Computed values

[DFT (PBEsol)] MgGeO₂ (space group Amm2, No. 38): conventional cell volume (Z = 2) = 92.47 Å³
[r2SCAN meta-GGA] Mn₄Rh₃Pt (space group P4/mmm, No. 123): unit cell volume (8 atoms) = 111.4 Å³
[r²SCAN+rVV10] beta-H₂NiO₂: unit cell volume (Z = 1) = 37.18 Å³
[PET-OMAD-S (machine-learned potential)] TaW3Ag (space group Cm): unit-cell volume = 161.6 Å³, number of atoms in the cell = 10
[DFT (PBEsol)] Y₉Al₃S₂O (space group P3̄m1, No. 164): cell volume (Z = 1) = 361.0 Å³
[r2SCAN meta-GGA] NaCl-type BaO: unit cell volume (8 atoms) = 170.2 Å³, volume per atom = 21.28 Å³
[r2SCAN meta-GGA] Li₂IrO₃ (space group C2/m, No. 12): cell volume V (Z = 12) = 644.4 Å³, volume per atom = 8.950 Å³
[DFT (PBE)] TiV₂NbO₈ (space group C2/m, No. 12): unit cell volume = 258.8 Å³, number of atoms in the cell = 24
[r2SCAN meta-GGA] Cs₅P₅Se₁₂ (space group P4̄, No. 81): unit cell volume = 1540 Å³, number of atoms in the cell = 44
[SevenNet-l3i5 (machine-learned potential)] TaRuCo₂ (space group P4/mmm, No. 123): cell volume = 52.83 Å³, number of atoms in the cell = 4
[GFN1-xTB (tight binding)] Al₅P₄Sb (space group I4̄, No. 82): volume of the unit cell = 437.1 Å³, number of atoms in the cell = 20
[r2SCAN meta-GGA] HfZrTaNbSn₂ (space group C2, No. 5): cell volume = 252.3 Å³, number of atoms in the cell = 12
[HSE12] Pt₂PdMn₃ (space group P3m1, No. 156) (remark: not the ground state): cell volume = 96.92 Å³, number of formula units Z = 1, volume per atom = 16.15 Å³
[r²SCAN+rVV10] OsCl₂F₃ (space group P1̄, No. 2): cell volume = 227.0 Å³, number of atoms in the cell = 12
[r²SCAN+rVV10] BiGaO₃ (space group Pmc2₁, No. 26): volume of the conventional unit cell = 126.4 Å³, number of atoms in the cell = 10, volume per atom = 12.64 Å³
[HSE06 hybrid DFT] TiAgZn₂ (space group Fm3̄m, No. 225): unit-cell volume = 247.3 Å³, number of atoms in the cell = 16
[EAM (force field)] NiAl5 (space group C2/m): unit-cell volume = 175.1 Å³, number of atoms in the cell = 12
[HSE06 hybrid DFT] In₃GaN₂SbAs (space group Cm, No. 8): cell volume V = 334.6 Å³, number of atoms in the cell = 16
[r²SCAN+rVV10] La₂GaBi (space group Cmcm, No. 63): cell volume = 524.6 Å³, number of formula units Z = 4, volume per atom = 32.79 Å³
[r2SCAN meta-GGA] CsAgCdSe₂ (space group I4̄m2, No. 119): unit-cell volume = 293.2 Å³, number of formula units Z = 2
[PET-MAD-S 1.6 (machine-learned potential)] Ga₂AlP₃ (space group P3m1, No. 156): conventional cell volume (Z = 1) = 121.9 Å³
[MACE-MPA-0 (machine-learned potential)] HfSn₂GeO₈ (space group Cmmm, No. 65): cell volume (24 atoms) = 284.9 Å³
[r2SCAN meta-GGA] Na2CaRhSi (space group P4/nmm): unit cell volume (Z = 2) = 272.2 Å³
[DFT (PBEsol)] CsSr₂AsCl₂ (space group P6̄m2, No. 187): unit cell volume (Z = 1) = 199.3 Å³
[HSE06+D3] delta′-LiAl3 (space group Pm-3m): unit cell volume = 61.16 Å³, number of formula units Z = 1, volume per atom = 15.29 Å³
[r2SCAN meta-GGA] FeIr₄ (space group I4/m, No. 87): unit cell volume = 138.6 Å³, number of atoms in the cell = 10
[r²SCAN+rVV10] SrSnP2 (space group P212121): unit-cell volume = 429.4 Å³, number of atoms in the cell = 16, volume per atom = 26.84 Å³
[BEEF-vdW] Si2CSn (space group Fmm2): volume of the conventional unit cell = 305.6 Å³, number of formula units Z = 4
[DFT (PBEsol)] MnFeIr₂ (space group I4̄m2, No. 119) (remark: doubtful): unit cell volume = 99.74 Å³, number of formula units Z = 2, volume per atom = 12.47 Å³
[r²SCAN+D4] BiAuTe (space group P3m1, No. 156): cell volume = 80.70 Å³, number of formula units Z = 1
[DFT (PBEsol)] Ti₃Se₄ (space group C2/m, No. 12): volume of the unit cell (Z = 2) = 262.0 Å³
[r²SCAN+U] CeAgMnF₆ (space group P3̄1c, No. 163): volume of the conventional unit cell = 284.8 Å³, number of formula units Z = 2, volume per atom = 15.82 Å³